{"compound": "SnSiO₄", "space_group": "No. 14", "method": "rigid-ion Morse (force field)", "cell volume [Å³]": 120.8, "number of atoms in the cell": 12}
{"compound": "Mo₂PbSrO₈", "space_group": "No. 82", "method": "r²SCAN", "unit-cell volume [Å³]": 355.2, "number of formula units Z": 2}
{"compound": "Hf2Zr3Al", "space_group": "R32", "method": "PET-OMat-S (machine-learned potential)", "cell volume V (hexagonal axes, 18 atoms) [Å³]": 392.7, "volume per atom [Å³]": 21.82}
{"compound": "Ba3Ni2RuIr3As6", "space_group": "F222", "method": "PET-OMat-S (machine-learned potential)", "volume of the conventional unit cell (60 atoms) [Å³]": 1289}